Calculated properties

Measurements on AgScSe2 (orthorhombic, AgErSe2 type, P212121) find a density of 5.33 g/cm³ (X-ray density). r2SCAN+rVV10 gives AgScSe2 [P-3m1] a density of 6.02 g/cm³, an energy above competing phases of -4 meV/atom and a cohesive energy of 4.48 eV/atom.
GGA-PBEsol predicts that CaY2Te3 [Immm] has a density of 5.78 g/cm³ and a states at Fermi level of 0.44 per eV per atom.
GGA-PBE gives NaNi2P2 [I4/mmm] a density of 4.81 g/cm³, a cohesive energy of 4.04 eV/atom and a states at Fermi level of 0.56 per eV per atom.
r²SCAN predicts that YCuTe2 [P-3m1] has a density of 6.00 g/cm³ and a cohesive energy of 4.17 eV/atom.
Experimentally, AgF2 (orthorhombic, Pbca) has a density of 5.942 g/cm³. GGA-PBE gives AgF2 (silver difluoride) [Pa-3] a density of 5.76 g/cm³, an energy above competing phases of 53 meV/atom, a cohesive energy of 2.71 eV/atom and a states at Fermi level of 0.40 per eV per atom.
r2SCAN+rVV10 gives Rb2GdCl5 [Cmcm] a density of 3.40 g/cm³, an energy above competing phases of 36 meV/atom and a cohesive energy of 4.09 eV/atom.
r²SCAN gives SbTe [P-3m1] a density of 6.14 g/cm³, an energy above competing phases of 2 meV/atom, a cohesive energy of 2.51 eV/atom and a states at Fermi level of 0.02 per eV per atom.
r²SCAN predicts that VMn4CoGa2 [R3m] has a density of 7.23 g/cm³, a cohesive energy of 3.69 eV/atom and a states at Fermi level of 0.54 per eV per atom.
r2SCAN+rVV10 gives KBa2SbO [Cmcm] a density of 4.89 g/cm³, an energy above competing phases of -5 meV/atom and a cohesive energy of 3.96 eV/atom.
r²SCAN predicts that U2BC2 [Cmcm] has a density of 12.34 g/cm³, an energy above competing phases of 22 meV/atom, a cohesive energy of 6.87 eV/atom and a states at Fermi level of 0.61 per eV per atom.
GGA-PBEsol predicts that Cs2Mo3Te3 [P-6m2] has a density of 6.25 g/cm³ and a states at Fermi level of 0.45 per eV per atom.
GGA-PBEsol predicts that V2WCN2 [P3m1] has a density of 9.913 g/cm³, a mean distance to the nearest neighbour of 2.086 Å, a lattice constant a of 2.792 Å, a lattice constant c of 8.082 Å and a mean distance from the V site to its 6 nearest neighbours of 2.082 Å.
r2SCAN+rVV10 predicts that NaPt2InO6 [R3] has a density of 8.79 g/cm³ and a cohesive energy of 4.45 eV/atom.
r²SCAN gives Hf2PdH2 [I4/mmm] a density of 12.40 g/cm³, a cohesive energy of 4.85 eV/atom and a states at Fermi level of 0.71 per eV per atom.
As measured, NaMnSb (P4/nmm) has a density of 4.39 g/cm³ (Cu2Sb type, measured density). r2SCAN+rVV10 predicts that NaMnSb [P4/nmm] has a density of 4.56 g/cm³, an energy above competing phases of -134 meV/atom and a cohesive energy of 2.96 eV/atom.
r2SCAN+D4 predicts that ordered MoTe1.5S0.5 [P-1] has a density of 6.80 g/cm³, an energy above competing phases of 26 meV/atom and a states at Fermi level of 0.23 per eV per atom.
r²SCAN predicts that Eu2HF4 [R-3m] has a density of 6.33 g/cm³ and a cohesive energy of 4.94 eV/atom.
r²SCAN predicts that Li5Ru6Rh4Si5 [I4/mmm] has a density of 8.31 g/cm³, a cohesive energy of 5.09 eV/atom and a states at Fermi level of 0.66 per eV per atom.
r2SCAN+U gives MnAsO4 (manganese(III) arsenate) [C2/c] a density of 4.54 g/cm³.
r²SCAN gives Fe2PtGe [F-43m] a density of 11.75 g/cm³, a cohesive energy of 4.87 eV/atom and a states at Fermi level of 0.38 per eV per atom.
r²SCAN predicts that CaRe2Si2 [I4/mmm] has a density of 9.01 g/cm³, a cohesive energy of 5.64 eV/atom and a states at Fermi level of 0.57 per eV per atom.
r²SCAN gives AgZnF5 [P-1] a density of 4.65 g/cm³, an energy above competing phases of 9 meV/atom and a cohesive energy of 3.02 eV/atom.
As measured, AlP (F-43m) has a cohesive energy of 4.26 eV per atom (bulk 3D crystal). As measured, AlP (cubic, F-43m) has a density of 2.4 g/cm³ (300 K). r²SCAN predicts that wurtzite aluminium phosphide has a density of 2.34 g/cm³, an energy above competing phases of 5 meV/atom and a cohesive energy of 4.23 eV/atom.
GGA-PBE predicts that BiCu2O4 [I41/a] has a density of 7.90 g/cm³, an energy above competing phases of -23 meV/atom, a cohesive energy of 3.94 eV/atom and a states at Fermi level of 0.53 per eV per atom.